Computed values

Ba₂O₆PuTa [C2/m] by r²SCAN => m*_DOS (electrons) 7.8 m_e, conduction-band effective DOS at 300 K 5.5e+20 cm^-3, energy distance to the next-lowest conduction band with the same spin orientation 0.00 eV, hole DOS effective mass 30 m_e, 300 K effective density of valence-band states NV 4.1e+21 cm^-3, energy separation to the next valence band of the same spin 0.06 eV
FeNa₃O₃ [P2₁/c] by r2SCAN+U => m*_DOS (electrons) 0.55 m_e, conduction-band effective DOS at 300 K 1e+19 cm^-3, energy distance to the next-lowest conduction band with the same spin orientation 0.42 eV, effective mass (holes) 18 m_e, hole DOS effective mass 16 m_e, 300 K effective density of valence-band states NV 1.6e+21 cm^-3
BiCuNpO₆ [P3̄1c] by r²SCAN => m*_DOS (electrons) 9.0 m_e, conduction-band effective DOS at 300 K 6.8e+20 cm^-3, energy distance to the next-lowest conduction band with the same spin orientation 0.00 eV, effective mass (holes) 1.4 m_e, hole DOS effective mass 2.0 m_e, 300 K effective density of valence-band states NV 6.9e+19 cm^-3
Gd₂MoO₉Ra₃ [P3̄m1] by r²SCAN => m*_DOS (electrons) 2.3 m_e, conduction-band effective DOS at 300 K 8.5e+19 cm^-3, energy distance to the next-lowest conduction band with the same spin orientation 0.12 eV, absolute energy difference between the majority- and minority-spin conduction band edges 0.05 eV, effective mass (holes) 1.4 m_e, hole DOS effective mass 1.4 m_e